Q: What does r2SCAN+U shifted to the HSE06 gap give for double perovskite NbCoSr2O6 in #225?
A: The direct optical absorption onset E_onset at 10 μm⁻¹ is 4.36 eV, the coefficient of direct absorption for 589 nm light is 0.00 per μm and the limiting efficiency of a 0.5-micrometre-thick solar cell based on the direct absorption spectrum is 0.1 %.

Task: estimate the r2SCAN shifted to the HSE06 gap result for BeCd3S4 in #215.
Answer: direct optical absorption onset E_onset at 10 μm⁻¹ 3.78 eV, coefficient of direct absorption for 589 nm light 0.00 per μm and limiting efficiency of a 0.5-micrometre-thick solar cell based on the direct absorption spectrum 7.4 %

Task: estimate the r2SCAN shifted to the HSE06 gap result for SmKFr2F6 in #225.
Answer: direct optical absorption onset E_onset at 10 μm⁻¹ 9.16 eV, coefficient of direct absorption for 589 nm light 0.00 per μm and limiting efficiency of a 0.5-micrometre-thick solar cell based on the direct absorption spectrum 0.0 %

Q: What does r2SCAN+rVV10 shifted to the HSE06 gap give for C12H11Br2NO2 in #2?
A: The direct optical absorption onset E_onset at 10 μm⁻¹ is 3.16 eV, the coefficient of direct absorption for 589 nm light is 0.00 per μm and the limiting efficiency of a 0.5-micrometre-thick solar cell based on the direct absorption spectrum is 4.3 %.

Task: estimate the r2SCAN shifted to the HSE06 gap result for Cs2LiIrC6N6 in #225.
Answer: direct optical absorption onset E_onset at 10 μm⁻¹ 7.11 eV, coefficient of direct absorption for 589 nm light 0.00 per μm and limiting efficiency of a 0.5-micrometre-thick solar cell based on the direct absorption spectrum 0.0 %

Task: estimate the r2SCAN+rVV10 shifted to the HSE06 gap result for PdP4F12 in #217.
Answer: direct optical absorption onset E_onset at 10 μm⁻¹ 6.00 eV, coefficient of direct absorption for 589 nm light 0.00 per μm and limiting efficiency of a 0.5-micrometre-thick solar cell based on the direct absorption spectrum 0.0 %

Q: What does r2SCAN shifted to the HSE06 gap give for NaCu3TiS4 in P-43m?
A: The direct optical absorption onset E_onset at 10 μm⁻¹ is 3.30 eV, the coefficient of direct absorption for 589 nm light is 0.00 per μm and the limiting efficiency of a 0.5-micrometre-thick solar cell based on the direct absorption spectrum is 2.3 %.

Q: What does r2SCAN shifted to the HSE06 gap give for HfAg2CsF8 in #12?
A: The direct optical absorption onset E_onset at 10 μm⁻¹ is 1.12 eV and the coefficient of direct absorption for 589 nm light is 2.1 per μm.

Task: estimate the r2SCAN shifted to the HSE06 gap result for Rb2NaCoH6 in Fm-3m.
Answer: direct optical absorption onset E_onset at 10 μm⁻¹ 5.56 eV, coefficient of direct absorption for 589 nm light 0.00 per μm and limiting efficiency of a 0.5-micrometre-thick solar cell based on the direct absorption spectrum 0.0 %

Q: What does r2SCAN shifted to the HSE06 gap give for TlLi4F7 in #216?
A: The direct optical absorption onset E_onset at 10 μm⁻¹ is 6.63 eV, the coefficient of direct absorption for 589 nm light is 0.00 per μm and the limiting efficiency of a 0.5-micrometre-thick solar cell based on the direct absorption spectrum is 0.0 %.

Q: What does r2SCAN+rVV10 shifted to the HSE06 gap give for NpNaFr2Cl6 in #225?
A: The direct optical absorption onset E_onset at 10 μm⁻¹ is 4.96 eV, the coefficient of direct absorption for 589 nm light is 0.00 per μm and the limiting efficiency of a 0.5-micrometre-thick solar cell based on the direct absorption spectrum is 0.0 %.

Q: What does r2SCAN+rVV10 shifted to the HSE06 gap give for C30H30O4 in #2?
A: The direct optical absorption onset E_onset at 10 μm⁻¹ is 1.81 eV and the limiting efficiency of a 0.5-micrometre-thick solar cell based on the direct absorption spectrum is 14.2 %.